formula & symmetry & method & result \\
\hline
Co1 Rh1 Ti4 & P4/mmm, #123 & SevenNet-0 (machine-learned potential) & unit cell volume 89.96 Å³; number of formula units Z 1 \\
N3 Ta1 V1 Zr1 & P-6, #174 & PBEsol & unit cell volume (6 atoms) 65.02 Å³; volume per atom 10.84 Å³ \\
C1 N4 Nb2 Ta3 & P3m1, #156 & PBEsol & unit cell volume 107.5 Å³; number of formula units Z 1 \\
Bi3PtGe6O18 & P1 & r2SCAN & unit cell volume 409.9 Å³; number of formula units Z 1 \\
Al1 Co2 Fe1 & I4/mmm, #139 & HSE06 & unit cell volume 91.86 Å³; number of atoms in the cell 8; volume per atom 11.48 Å³ \\
Bi-IV & Cmce & HSE06 & unit cell volume (16 atoms) 505.4 Å³; volume per atom 31.59 Å³ \\
Ge2 Hf3 Si2 Ti1 & Fmmm, #69 & PBE & unit cell volume 566.9 Å³; number of formula units Z 4; volume per atom 17.72 Å³ \\
Ag1 Al4 Cu1 & P4/mmm, #123 & r²SCAN+D3(BJ) & unit cell volume (6 atoms) 100.8 Å³ \\